SeOCl2 [P21/c] | r2SCAN+rVV10 | mean Bader basin volume V_Bader of Se: 15.9 Å³ | mean Bader basin volume V_Bader of Cl: 29.7 Å³ | mean Bader basin volume V_Bader of O: 17.4 Å³
In3Sn [P4/mmm], neutral B interstitial, In-rich environment, 32 atoms per supercell | LDA (remark: doubtful) | formation energy: 2.17 eV
a-La0.8Zr0.2O0.97N0.42–GaN interface | r²SCAN (remark: a learned potential made the glass) | dielectric film density: 5.810 g/cm^3 | optical permittivity of the dielectric: 4.971
amorphous C62B38 at 3.042 g/cm³ | r2SCAN+rVV10 (remark: a learned potential made the glass; the glass is under strong stress) | P: 23.9 GPa
Sc4Zr5 [I4/mmm] | r²SCAN | R(450 nm): 51 % | R(550 nm): 50 % | R(633 nm): 57 % | R(650 nm): 58 %
Rh2NiZn3(10-10) [P-3m1], d_slab = 7.2 Å | r2SCAN+rVV10 | surface energy σ: 2.38 J/m^2
TaV4Ga3 [Immm] | r²SCAN | heat of formation: -0.21 eV/atom
SrBiMn2O6 [Cm] | r2SCAN+U | ρλ along the worst axis: 33.4 ×10⁻¹⁶ Ω m² | transport spin polarization P_t: 100 %
AgCu3O2 [P2], using the InCu3O2 cell parameters | r²SCAN | lowest optical-branch frequency at the BZ center (negative for an imaginary mode): 27.30 cm⁻¹
YTiFe4 [F-43m] | r²SCAN | real part of the relative permittivity at 633 nm: -9.3 | imaginary permittivity ε″ at 633 nm: 29
Mg2Pd6BP [P-1] | r²SCAN | palladium 4d density of states at the Fermi energy per eV per palladium atom: 0.23 | boron 2p density of states at the Fermi energy per eV per boron atom: 0.36 | phosphorus 3p density of states at the Fermi energy per eV per phosphorus atom: 0.62
Sc2TeS [R3m] | r²SCAN | R(450 nm): 31 % | R(550 nm): 35 % | R(633 nm): 44 % | R(650 nm): 45 %
KSrCoBr5 [C2/c] | HSE | theoretical bandgap energy: 4.31 eV
Y2TeSe2 [Immm], missing Te atom | r2SCAN+rVV10 with HSE06 band edges (remark: further charges may be stable) | no-phonon line energy for hole trapping by the defect in charge state +1: 1.48 eV | lattice relaxation energy for hole capture by the +1 charge state: 0.53 eV | mean phonon energy ħω for hole capture at q = +1: 18 meV | lower-bound estimate of the Huang–Rhys parameter S for hole trapping in charge state +1: 30.3 | classical barrier for nonradiative hole capture in charge state +1: 0.42 eV | E_em (radiative h⁺ capture, initial charge +1): 0.95 eV
Ba2(BO3)Cl [P-3m1] | HSE | theoretical bandgap energy: 4.83 eV
RbNaTa2O6 [P4/mmm] | HSE | theoretical bandgap energy: 3.62 eV
Mg2Ga3CrS8 [R-3m] | r²SCAN | theoretical E_g^dir: 1.73 eV
Mg13Ga3 [Amm2] | r²SCAN | heat of formation: -0.03 eV/atom
tetragonal VIr | r²SCAN | intraband plasma frequency: 5.13 eV | rms electron group velocity at E_F: 4.23 ×10⁵ m/s | product of resistivity and mean free path: 8.62 ×10⁻¹⁶ Ω m² | lowest plasma frequency ω_p: 4.69 eV | maximum plasma frequency: 5.92 eV | ρλ product along the best axis: 6.95 ×10⁻¹⁶ Ω m²
SrAu6F8 [R-3] | PET-MAD-S 1.6 (machine-learned potential) (remark: without LO-TO splitting) | ω_max(Γ): 392 cm⁻¹
CaAgScSe3 [Cmcm] | r²SCAN | E_above_hull: 99 meV atom⁻¹ | cohesive energy (E_coh): 4.29 eV/atom | theoretical density: 5.18 g/cm^3
Sr2CaP2 [Cmc21], T = 300 K | r2SCAN+rVV10 | lattice thermal conductivity κ_L of an individual 100 nm crystallite along the a axis: 1.7 W/m·K | single-grain lattice thermal conductivity κ_l (b axis, 100 nm grain): 1.1 W/m·K | c-axis lattice thermal conductivity of a single 100 nm grain: 1.2 W/m·K
amorphous Sn59Al22W19 oxide | r2SCAN+rVV10 (remark: a learned potential made the glass) | mass per unit volume: 6.03 g/cm^3
Fe2BiSbO8 [Immm], uniaxially strained by +1.6% along [100] | PBEsol+DMFT | largest long-lived d-shell local moment in the paramagnetic state: 4.702 μB | largest unscreened (instantaneous) d-shell local moment: 4.731 μB
Nb14WGa [P4/mmm] | r²SCAN | unscreened plasma energy of the conduction electrons: 5.50 eV | lowest-energy plasmon: 11.74 eV | −Re(ε)/Im(ε) at a wavelength of 633 nm: 0.48 | α_s (opaque sample): 32 % | VLT (10 nm film): 21 % | width of the hyperbolic frequency range: 0.00 eV
monolayer BiOI on PtTe2 | r2SCAN+rVV10 with HSE06 band edges (remark: this method failed a lab check: a barrier's change between two contacts, against spectra) | Φ_Bp: 2.29 eV
NiSi (001) [Pnma] on top of Ca3BiN (110) [Pm-3m] | r2SCAN+rVV10 (remark: this method failed a lab check: work of separation) | separation work: 1.75 J/m^2
ErNi2Ge2 [I4/mmm] | r²SCAN | Drude plasma frequency calculated with r2SCAN: 4.99 eV | r2SCAN resistivity of a square wire of width 8 nm at 300 K: 23.1 micro-ohm cm | Ziman resistivity ρ_e-ph at T = 77 K (r²SCAN): 4.28 micro-ohm cm | Drude relaxation time at 300 K (r2SCAN): 8.6 fs | temperature coefficient of the phonon-limited resistivity at 300 K in r2SCAN: 0.353 % per K | maximum-to-minimum directional resistivity ratio: 1.93
Sn2ZnO2Cl2 [C2/m] | rVV10 | lowest optical-branch frequency at the BZ center (negative for an imaginary mode): 69.70 cm⁻¹
BiZnVO5 [P21/c] | r²SCAN | band gap pressure coefficient: -2.3 meV/GPa | theoretical ∂E_g/∂(ln V): 0.17 eV | theoretical slope of the minimum direct gap vs. ln(V/V_0): 0.03 eV | inverse volume compressibility: 72.4 GPa
SrRuO3 [P63mc] | r²SCAN | closest Ru–O contact distance: 1.98 Å | closest Sr–O contact distance: 2.57 Å
NiMn2S4 [Fd-3m], (100) surface | r²SCAN | surface energy σ: 0.49 J/m^2